compound, symmetry, functional, result
Co4 Hf1 Sc3, "Pmmm, no. 47", r²SCAN, hull distance 0.0 meV/atom; cohesive energy E_c 5.01 eV per atom; DOS at E_F 0.36 per eV per atom; bare electronic specific heat coefficient γ 6.72 mJ/(mol K²); crystal density 7.33 g/cm3; E_form (SOC) -0.347 eV per atom
Ca2 Cu3 Ge1, "P6_3/mmc, no. 194", r²SCAN, hull distance 89 meV/atom; cohesive energy E_c 3.57 eV per atom; DOS at E_F 0.44 per eV per atom; bare electronic specific heat coefficient γ 6.24 mJ/(mol K²); crystal density 5.46 g/cm3
K2 Nb1 O6 Sn1, "Fm-3m, no. 225", PET-OMAD-S (machine-learned potential), lowest zone-centre optic mode frequency (negative when imaginary) 131.2 cm^-1; orientation-averaged linear thermal expansion coefficient α_L(300 K) 6.878 ppm/K; macroscopic Grüneisen parameter at 300 K 1.169; heat capacity at constant pressure (300 K) 211.4 J/(mol K); entropy (298.15 K) 236.0 J/(mol K)
In1 La3 Sn4, "Fmm2, no. 42", r²SCAN, hull distance 0.0 meV/atom; cohesive energy E_c 4.23 eV per atom; DOS at E_F 0.17 per eV per atom; bare electronic specific heat coefficient γ 3.20 mJ/(mol K²); crystal density 7.04 g/cm3; E_form (SOC) -0.829 eV per atom